At the r2SCAN + SOC level, BaSrSi in P4/nmm shows a hole-band spin splitting of 0.00 meV, a valence-band spin-splitting constant of 0.00 eV Å, a conduction-band spin splitting of 0.00 meV and a SOC-induced spin-splitting parameter α (conduction band) of 0.00 eV Å.
According to r2SCAN, YTiO in P4/nmm has a frequency of the lowest Γ-point optical mode (negative values denote imaginary frequencies) of 127.3 1/cm.
According to r2SCAN+U, Mn3Cr3O8 in C2/m has an atomic volume of 11 Å³ per atom.
At the r2SCAN level, CaAg4Au8 in I4/mmm shows an atomic volume of 19 Å³ per atom.